Computed values

compound  space group  theory  result
BaTiF₆  R3̄m  r²SCAN  EFG Vzz (Ba) 5.65 ×10²¹ V/m²; ηQ(Ba) 0.00; magnitude of CQ(Ba) 32.2 MHz; Ba NQR frequency ν_NQR (highest line) 16.1 MHz; EFG Vzz (Ti) -1.50 ×10²¹ V/m²; ηQ(Ti) 0.00
BaCaMgBi₂  Cmc2₁  r2SCAN+rVV10  Ba RMS displacement per axis at 298 K 0.120 Å; Ca RMS displacement per axis at 298 K 0.115 Å; Mg RMS displacement per axis at 298 K 0.118 Å; Bi RMS displacement per axis at 298 K 0.106 Å